With DFT-LDA, we obtain for RbNaAsH (P3m1) a volume of the conventional unit cell of 95.66 Å³ and a number of atoms in the cell of 4.
With r²SCAN+rVV10, we obtain for InSnSiN3 (Pm) a volume of the conventional unit cell (72 atoms) of 1318 Å³.
Calculations on monoclinic Mg₃Y₄Fe₂ (#10) with r2SCAN meta-GGA yield a volume of the conventional unit cell of 222.8 Å³ and a number of formula units Z of 1.
Calculations on L21 TiFe₂Sn with DFT (PBEsol) yield a volume of the conventional unit cell (Z = 4) of 212.5 Å³ and a volume per atom of 13.28 Å³.
With DFT (PBE), we obtain for Pd2Ni2GeSi (P-6m2) a volume of the conventional unit cell of 79.11 Å³ and a number of formula units Z of 1.
With PET-OMat-S (machine-learned potential), we obtain for tetragonal LiMnSb₂ (#129) a volume of the conventional unit cell (Z = 2) of 170.4 Å³.
Calculations on tetragonal Ba₂Nb₅O₉ (#123) with r2SCAN meta-GGA yield a volume of the conventional unit cell of 213.9 Å³ and a number of atoms in the cell of 16.
Calculations on Cs3Rb2AuSbAs (R3m) with DFT (PBEsol) yield a volume of the conventional unit cell (hexagonal axes) of 940.3 Å³ and a number of formula units Z of 3.
Calculations on hexagonal NiAl₇ (#187) with DFT (PBEsol) yield a volume of the conventional unit cell of 122.1 Å³ and a number of atoms in the cell of 8.
Calculations on cubic Cd₃BeS₄ (#215) with r²SCANh yield a volume of the conventional unit cell (Z = 1) of 230.7 Å³ and a volume per atom of 28.84 Å³.
Calculations on wurtzite BP (#186) with r2SCAN meta-GGA yield a volume of the conventional unit cell of 46.73 Å³ and a number of atoms in the cell of 4.
With r2SCAN meta-GGA, we obtain for trigonal Ti₃Nb₃Al₂C₄ (#156) a volume of the conventional unit cell (Z = 1) of 155.6 Å³.
With DFT (PBEsol), we obtain for PdCuPTe2 (Cmc21) a volume of the conventional unit cell of 425.2 Å³, a number of atoms in the cell of 20 and a volume per atom of 21.26 Å³.
Calculations on monoclinic CaP₄ (#14) with r2SCAN meta-GGA yield a volume of the conventional unit cell (Z = 2) of 231.8 Å³ and a volume per atom of 23.18 Å³.
With HSE06 hybrid DFT, we obtain for Ba2ZnF6 (I4/m) a volume of the conventional unit cell of 291.4 Å³ and a number of formula units Z of 2.
Calculations on orthorhombic KMo₂O₄F₅ (#31) with HSE06+D3 yield a volume of the conventional unit cell of 345.6 Å³ and a number of atoms in the cell of 24.
With optB88-vdW, we obtain for trigonal In₂AsSb (#156) a volume of the conventional unit cell of 133.8 Å³, a number of formula units Z of 1 and a volume per atom of 33.45 Å³.
With DFT (PBEsol), we obtain for tetragonal Sc₃Au₂In (#123) a volume of the conventional unit cell of 119.1 Å³ and a number of formula units Z of 1.
Calculations on hcp Pd (#194) with optB86b-vdW yield a volume of the conventional unit cell of 29.92 Å³ and a number of atoms in the cell of 2.
Calculations on orthorhombic HgZn₃STe₃ (#38) with r2SCAN meta-GGA yield a volume of the conventional unit cell (16 atoms) of 444.9 Å³ and a volume per atom of 27.80 Å³.
Calculations on ScPt2Sn (Fm-3m) with r2SCAN meta-GGA yield a volume of the conventional unit cell of 283.5 Å³ and a number of formula units Z of 4.
Calculations on orthorhombic Ga₄PAs₂Sb (#38) with DFT (PBE) yield a volume of the conventional unit cell of 392.7 Å³ and a number of formula units Z of 2.
Calculations on MAX-phase Nb₂GaC with PET-OMAD-S (machine-learned potential) yield a volume of the conventional unit cell of 113.5 Å³, a number of atoms in the cell of 8 and a volume per atom of 14.18 Å³.
Calculations on cubic Sc₃ZnO (#221) with r²SCAN+rVV10 yield a volume of the conventional unit cell (5 atoms) of 81.35 Å³ and a volume per atom of 16.27 Å³.
Calculations on tetragonal Ba₂SnPbO₆ (#123) with DFT (PBE) yield a volume of the conventional unit cell (Z = 1) of 155.1 Å³.
Calculations on rhombohedral SrTi(BO₃)₂ (#148) with HSE06 hybrid DFT yield a volume of the conventional unit cell (hexagonal axes, Z = 3) of 337.8 Å³.
Calculations on monoclinic Pr₂C₂H (#15) with r2SCAN meta-GGA yield a volume of the conventional unit cell (20 atoms) of 366.2 Å³.
With r2SCAN meta-GGA, we obtain for cubic ScRh₂Sn (#225) a volume of the conventional unit cell of 263.0 Å³ and a number of formula units Z of 4.
Calculations on TaNb3As2P2 (Cm) with DFT (PBEsol) yield a volume of the conventional unit cell of 261.0 Å³ and a number of formula units Z of 2.
Calculations on monoclinic CoVSe₃ (#11) with r2SCAN meta-GGA yield a volume of the conventional unit cell of 175.6 Å³, a number of atoms in the cell of 10 and a volume per atom of 17.56 Å³.
With r2SCAN meta-GGA, we obtain for Li2AgGa2 (R-3m) a volume of the conventional unit cell (hexagonal axes, Z = 3) of 230.9 Å³.
Calculations on tetragonal ZrCuAg (#129) with HSE06 hybrid DFT yield a volume of the conventional unit cell (Z = 2) of 105.9 Å³.